Computed values

crystal  symmetry  case  method  remark  enthalpy of formation [eV per atom]  experiment
Al2MoVN4  P3m1, trigonal  -  GGA-PBEsol  -  -0.91  -
CsOH  Pnma, orthorhombic  -  r²SCAN  -  -1.41  CsOH (Cmcm): formation enthalpy = -416.2 kJ/mol (298.15 K)
Ag7Zn3  C2/m, monoclinic  -  r²SCAN  -  -0.02  -
LaNiZn  C2/m, monoclinic  -  r²SCAN  -  -0.36  -
NaGaH  R-3m, rhombohedral  -  OFR2  -  -0.19  -
HfVS2Se2  Pm, monoclinic  free-standing 2D crystal, 1 layer  HSE06+D3(BJ)  doubtful: it includes the strain energy of another functional's geometry  -1.14  -
CsTl2(CO3)2  P-1, triclinic  -  r²SCAN  -  -1.36  -
Rb2K2OI2  I4/mmm, tetragonal  -  r2SCAN+rVV10  -  -1.53  -
Nb3VS8  P-6m2, hexagonal  -  rVV10  -  -1.11  -
CaSnF6  Fm-3m, cubic  -  r²SCAN  -  -3.32  -
CaYAsS  R3m, rhombohedral  -  rSCAN  doubtful: it includes the strain energy of another functional's geometry  -2.05  -
BeCuGaSe3  Cm, monoclinic  -  r²SCAN  -  -0.67  -
CaAu2Al  Pnma, orthorhombic  -  r²SCAN  -  -0.74  -
HfFeB3  Cmcm  -  r²SCAN  -  -0.65  -
NdCr4Al8  I4/mmm, tetragonal  -  r²SCAN  -  -0.30  -
IrPTe  Pmn21  -  optB88-vdW  -  -0.35  -